First-principles data

Crystal, Space group, Functional, Result
Ba₂TiSnO₆, P4/mmm, HSE06, cell volume 132.9 Å³; number of atoms in the cell 10
Sc₃Al, Pm3̄m, HSE06, unit cell volume (4 atoms) 88.04 Å³
CuAu-ordered CuInSe₂, -, PBE, cell volume V (Z = 1) 101.7 Å³; volume per atom 25.43 Å³
Ca2Bi4O7I2, Cmm2, r2SCAN+rVV10, cell volume 618.3 Å³; number of atoms in the cell 30
α-Ti, P6₃/mmc, r2SCAN, volume of the unit cell 34.69 Å³; number of atoms in the cell 2
U₃N₂Se₂, R3̄m, PBE, volume of the unit cell (hexagonal axes) 401.7 Å³; number of atoms in the cell 21
Au₄Al₃, I4/mmm, r2SCAN, unit cell volume (Z = 2) 230.3 Å³
SiH3Cl, Cmc21, PET-OMat-S+D3(BJ) (machine-learned potential), unit cell volume 315.0 Å³; number of atoms in the cell 20
Mg₃Sc₂Co₂, P2/m, r2SCAN, volume of the conventional unit cell 133.4 Å³; number of atoms in the cell 7
SrZn₂O₃, Cmc2₁, PBEsol, unit cell volume (Z = 4) 336.5 Å³; volume per atom 14.02 Å³
HgZnP, F4̄3m, AM05, volume of the conventional unit cell (12 atoms) 239.8 Å³
Ti₅V₇, P3̄m1, MEAM (force field), volume of the unit cell 185.5 Å³; number of formula units Z 1